{"formula": "IrN2", "sg": "P21/c", "xc": "r²SCAN+rVV10", "cell volume V [Å³]": 109.2, "number of atoms in the cell": 12}
{"formula": "Ga6N3As2Sb", "sg": "Cm", "xc": "PET-MAD-S 1.6 (machine-learned potential)", "cell volume V (Z = 2) [Å³]": 412.9}
{"formula": "Cd2SeTe", "sg": "Pmc21", "xc": "bond-order (force field)", "cell volume V [Å³]": 245.2, "number of formula units Z": 2, "volume per atom [Å³]": 30.64}
{"formula": "Hg2STe", "sg": "R3m", "xc": "MACE-MPA-0 (machine-learned potential)", "cell volume V (hexagonal axes) [Å³]": 386.9, "number of formula units Z": 3}
{"formula": "LaNiIrAs2", "sg": "P4/nmm", "xc": "r²SCAN", "cell volume V [Å³]": 175.8, "number of atoms in the cell": 10}
{"formula": "Fr2KIBr2", "sg": "C2/m", "xc": "r²SCAN", "cell volume V (Z = 4) [Å³]": 1186}
{"formula": "V3Mo", "sg": "Fm-3m", "xc": "LDA", "cell volume V [Å³]": 209.7, "number of atoms in the cell": 16}
{"formula": "ordered Ba0.5Sr0.5ZrO3", "sg": "Fm-3m", "xc": "rigid-ion Morse (force field)", "cell volume V [Å³]": 583.4, "number of atoms in the cell": 40, "volume per atom [Å³]": 14.59}
{"formula": "zinc blende cadmium(II) selenide", "xc": "PBEsol+D3", "cell volume V (Z = 4) [Å³]": 220.4}
{"formula": "MoGa2", "sg": "Cmcm", "xc": "r²SCAN", "cell volume V [Å³]": 181.1, "number of formula units Z": 4, "volume per atom [Å³]": 15.09}
{"formula": "Ti2Nb3CN4", "sg": "P-6m2", "xc": "rev-vdW-DF2", "cell volume V (Z = 1) [Å³]": 107.0, "volume per atom [Å³]": 10.70}
{"formula": "AuSc4TeSe2", "sg": "P2/m", "xc": "r²SCAN", "cell volume V (8 atoms) [Å³]": 176.1, "volume per atom [Å³]": 22.01}
{"formula": "ordered Hg0.5Zn0.5Cl", "sg": "I4/mcm", "xc": "r²SCAN+rVV10", "cell volume V [Å³]": 492.5, "number of atoms in the cell": 16}
{"formula": "KScIn2Br6", "sg": "R3", "xc": "HISS+SOC", "cell volume V (hexagonal axes) [Å³]": 1100, "number of formula units Z": 3, "volume per atom [Å³]": 36.66}
{"formula": "YMnFeSi2", "sg": "C2", "xc": "PET-OMat-S (machine-learned potential)", "cell volume V (30 atoms) [Å³]": 459.3, "volume per atom [Å³]": 15.31}
{"formula": "ZnGa2GeN4", "sg": "I-4", "xc": "r²SCAN", "cell volume V (16 atoms) [Å³]": 181.3, "volume per atom [Å³]": 11.33}
{"formula": "Na6SiS", "sg": "P-6m2", "xc": "PET-OMat-S (machine-learned potential)", "cell volume V (8 atoms) [Å³]": 205.3}
{"formula": "LiIS3", "sg": "P63", "xc": "PBEsol", "cell volume V (10 atoms) [Å³]": 333.3, "volume per atom [Å³]": 33.33}
{"formula": "Mo2O6·H2O", "sg": "Cc", "xc": "r²SCAN", "cell volume V (Z = 4) [Å³]": 546.5, "volume per atom [Å³]": 12.42}
{"formula": "Ge2As2S2Te3", "sg": "Cm", "xc": "PBE", "cell volume V (Z = 2) [Å³]": 502.5}
{"formula": "Lu2AsO2", "sg": "I4/mmm", "xc": "r²SCAN", "cell volume V (Z = 2) [Å³]": 170.2}
{"formula": "ordered LiMg0.5Zn0.5Sb", "sg": "P-4m2", "xc": "PBEsol", "cell volume V (6 atoms) [Å³]": 134.4}
{"formula": "Ca4Sc2Ga4O13", "sg": "I-42m", "xc": "SevenNet-l3i5 (machine-learned potential)", "cell volume V (46 atoms) [Å³]": 780.6}
{"formula": "LuB6", "sg": "Pm-3m", "xc": "LDA", "cell volume V (7 atoms) [Å³]": 64.91}